| crystal | symmetry | method | result | experimental value |
|---|---|---|---|---|
| Ga5CoU | P4/mmm | PBE | density ρ 8.90 g/cm^3; decomposition energy (negative if stable) -54 meV atom⁻¹; E_coh 3.81 eV per atom; total DOS at the Fermi energy 0.50 per eV per atom | density 8.88 g/cm³ (HoGa5Co type, single crystal, X-ray density, X-ray diffraction) |
| HfFeSr2O6 | I-4c2 | PBE+U | density ρ 6.48 g/cm^3 | - |
| SnLiN | R-3m | r2SCAN | density ρ 5.18 g/cm^3; decomposition energy (negative if stable) 99 meV atom⁻¹; E_coh 3.40 eV per atom | - |
| Sr2Mg3Ag | R-3m | PBE | density ρ 3.36 g/cm^3; decomposition energy (negative if stable) 20 meV atom⁻¹; E_coh 1.86 eV per atom; total DOS at the Fermi energy 0.75 per eV per atom | - |
| Be2Ru | P4/nmm | r2SCAN | density ρ 6.85 g/cm^3; E_coh 4.92 eV per atom; total DOS at the Fermi energy 0.26 per eV per atom | - |
| InCu2Y2 | P4/mbm | r2SCAN | density ρ 6.61 g/cm^3; decomposition energy (negative if stable) -26 meV atom⁻¹; total DOS at the Fermi energy 0.77 per eV per atom | - |
| MoFeMn2O6 | P1 | r2SCAN+U | density ρ 5.29 g/cm^3; decomposition energy (negative if stable) 87 meV atom⁻¹ | - |
| RbHTe | R3m | r2SCAN+rVV10 | density ρ 3.54 g/cm^3; decomposition energy (negative if stable) 53 meV atom⁻¹; E_coh 2.53 eV per atom | - |
| V3S8 | P-3m1 | r2SCAN | density ρ 3.31 g/cm^3; E_coh 4.02 eV per atom; total DOS at the Fermi energy 0.49 per eV per atom | - |
| CoK2H7 | P3m1 | r2SCAN | density ρ 2.03 g/cm^3; decomposition energy (negative if stable) 31 meV atom⁻¹; E_coh 2.47 eV per atom | - |
| AlPtMg | F-43m | r2SCAN | density ρ 7.39 g/cm^3; E_coh 4.44 eV per atom; total DOS at the Fermi energy 0.428 per eV per atom | - |
| IrSi3 | P63mc | r2SCAN | density ρ 7.66 g/cm^3; decomposition energy (negative if stable) 657 meV atom⁻¹; E_coh 5.07 eV per atom; total DOS at the Fermi energy 0.48 per eV per atom | density 8.64 g/cm³ (hexagonal) |
| CuNaO2 | Cmcm | r2SCAN | density ρ 3.82 g/cm^3; decomposition energy (negative if stable) 9 meV atom⁻¹; E_coh 3.81 eV per atom | - |
| Hf4Os7Si6 | Im-3m | PBE | density ρ 14.03 g/cm^3; decomposition energy (negative if stable) 25 meV atom⁻¹; E_coh 7.23 eV per atom; total DOS at the Fermi energy 0.19 per eV per atom | - |
| cubic K2LiAlF6 | Fm-3m | r2SCAN | density ρ 3.15 g/cm^3; decomposition energy (negative if stable) -42 meV atom⁻¹; E_coh 4.71 eV per atom | K2LiAlF6 (high-temperature form, P3m1): density 2.998 g/cm³ (single crystal, X-ray density, X-ray diffraction) |
| Zn2PbO4 | Cmmm | r2SCAN | density ρ 7.77 g/cm^3; decomposition energy (negative if stable) 220 meV atom⁻¹; E_coh 3.58 eV per atom | - |